Computed values

Crystal & System & Method & Remark & Result & measured \\
\hline
Rh(001) on CaWO4(112) (scheelite structure) & - & r²SCAN+rVV10 with HSE06 band edges & - & electron barrier 1.68 eV & - \\
CoSi₂ in contact with Si(100) & - & r²SCAN with HSE06 band edges & this method failed its lab check & electron barrier 0.61 eV; hole barrier 0.51 eV & CoSi2 on Si: Schottky barrier for electrons = 0.64 eV ((100) face), Schottky barrier for holes = 0.46 eV (p-type) \\
In(101)/quartz-structured SiO₂(0001) & - & r²SCAN+rVV10 with HSE06 band edges & - & electron barrier 1.89 eV & - \\
Mn5Si3-type Ti₅Si₃(0001)/cubic Cs₂SnCl₆(111) stack & - & r²SCAN+rVV10 with HSE06 band edges & this method failed a lab check: a barrier's change between two metals on one substrate & electron barrier 0.34 eV; hole barrier 3.58 eV & - \\
Ni(111) on Ca-ended CaZrO3(010) (orthorhombic perovskite structure) & - & r²SCAN+rVV10 with HSE06 band edges & - & electron barrier 2.29 eV & - \\
hexagonal Mo₂GaC(0001)/orthorhombic InGaN₂(100) [wurtzite (11-20)] stack & - & r²SCAN+rVV10 with HSE06 band edges & this method failed a lab check: a barrier's change between two metals on one substrate & electron barrier -0.15 eV; hole barrier 1.75 eV & - \\
VPt₂ in contact with Ge(100) & - & r²SCAN with HSE06 band edges & this method failed its lab check & electron barrier 0.74 eV; hole barrier -0.08 eV & - \\
C49 ZrSi₂(010)/cubic CrN(100) stack & - & r²SCAN+rVV10 with HSE06 band edges & this method failed a lab check: a barrier's change between two metals on one substrate & electron barrier 0.398 eV; hole barrier 1.22 eV & - \\
Tm in contact with AlN(0001̄) & - & r²SCAN with HSE06 band edges & this method failed its lab check; 4f levels left out & electron barrier 1.89 eV; hole barrier 3.72 eV & - \\
body-centered cubic V(110)/orthorhombic LaYO₃(100) stack & - & r²SCAN+rVV10 with HSE06 band edges & this method failed a lab check: a barrier's change between two metals on one substrate & electron barrier 1.81 eV; hole barrier 4.54 eV & - \\
V3Si on Si(001), with segregated Ag & - & r²SCAN with HSE06 band edges & this method failed its lab check & electron barrier 0.48 eV; hole barrier 0.64 eV & - \\
Ta₅Si₃ in contact with AlSb(001) & - & r²SCAN with HSE06 band edges & this method failed its lab check & electron barrier 0.92 eV; hole barrier 0.65 eV & - \\
TaNi2Ga on AlP(001) & - & r²SCAN with HSE06 band edges & this method failed its lab check & electron barrier 0.77 eV; hole barrier 1.49 eV & - \\
YIn in contact with O-terminated diamond(100) & - & r²SCAN with HSE06 band edges & this method failed its lab check & electron barrier 4.58 eV; hole barrier 0.72 eV & - \\
Pd(111)/LaInO₃(001) & - & r²SCAN+rVV10 with HSE06 band edges & - & electron barrier 1.98 eV & - \\
Sc₅Si₃ in contact with InGaAs₂(001) & - & r²SCAN with HSE06 band edges & this method failed its lab check & electron barrier -0.17 eV; hole barrier 0.68 eV & - \\
GdB6 on Si(001) & - & r²SCAN with HSE06 band edges & this method failed its lab check; 4f levels left out & electron barrier 0.21 eV; hole barrier 0.91 eV & - \\
tetragonal Nb₃B₂(100)/rhombohedral Ba₃Nb₂O₈(011̄2) stack & - & r²SCAN+rVV10 with HSE06 band edges & this method failed a lab check: a barrier's change between two metals on one substrate & electron barrier 1.65 eV; hole barrier 4.54 eV & - \\
Rh(111)/corundum-structured Al₂O₃(0001) & - & r²SCAN+rVV10 with HSE06 band edges & - & electron barrier 5.54 eV & - \\
Fm-3m Al(111) on Fd-3m Si(111) & - & r²SCAN+rVV10 with HSE06 band edges & this method failed a lab check: a barrier's change between two metals on one substrate & electron barrier 0.501 eV; hole barrier 0.615 eV & Al on Si: Schottky barrier for electrons = 0.69 eV (single crystal, film, (111) face, n-type, thick Al layer on cleaved 2x1 surface), Schottky barrier for holes = 0.58 eV (p-type) \\
orthorhombic NiSi(001)/cubic C(100) stack & - & r²SCAN+rVV10 with HSE06 band edges & this method failed a lab check: a barrier's change between two metals on one substrate & electron barrier 4.46 eV; hole barrier 0.84 eV & - \\
Pt₃In in contact with O-terminated diamond(100) & - & r²SCAN with HSE06 band edges & this method failed its lab check & electron barrier 1.59 eV; hole barrier 3.71 eV & - \\
VIr in contact with H-terminated diamond(110) & - & r²SCAN with HSE06 band edges & this method failed its lab check & electron barrier 4.89 eV; hole barrier 0.41 eV & - \\
Cr(110)/BaWO₄(101) & - & r²SCAN+rVV10 with HSE06 band edges & - & electron barrier 1.02 eV & - \\
rhombohedral Bi₄Se₃(0001)/cubic La₂Hf₂O₇(110) stack & - & r²SCAN+rVV10 with HSE06 band edges & this method failed a lab check: a barrier's change between two metals on one substrate & electron barrier 3.56 eV; hole barrier 2.34 eV & - \\
tetragonal NbP(001)/monoclinic Zn₃Mo₂O₉(001) stack & - & r²SCAN+rVV10 with HSE06 band edges & this method failed a lab check: a barrier's change between two metals on one substrate & electron barrier 1.31 eV; hole barrier 3.10 eV & - \\
a-Al₀.₇Mg₀.₃O₁.₃₅/4H-SiC & - & r²SCAN with hybrid band edges & a learned potential made the glass; this method failed a lab check: barrier for electrons & electron barrier 1.165 eV & - \\
ZrTe3 on InGaAs2(001) & - & r²SCAN with HSE06 band edges & this method failed its lab check & electron barrier 0.01 eV; hole barrier 0.50 eV & - \\
Sb(0001)/Ta₂O₅(100) & - & r²SCAN+rVV10 with HSE06 band edges & - & electron barrier 0.49 eV & - \\
TiC(111)/4H-SiC(0001̄) interface with O substituted for C & 3.05×10¹⁴ cm⁻² & hybrid DFT (HSE06) & the cell has a built-in field; a lone dopant may differ; an idealized interface; the same calculation in r2SCAN failed its lab check on Si and Ge & electron barrier 0.57 eV; hole barrier 2.57 eV & - \\
PtSi on AlAs(110) & - & r²SCAN with HSE06 band edges & this method failed a lab check: a barrier's change between two contacts on one III–V crystal; this method failed a lab check: a barrier's change between two nitrides or other such compounds on Si or Ge & electron barrier 1.04 eV; hole barrier 0.957 eV & - \\
Hf5Si3 on Si(110), with segregated Te & - & r²SCAN with HSE06 band edges & this method failed its lab check & electron barrier 0.17 eV; hole barrier 0.94 eV & - \\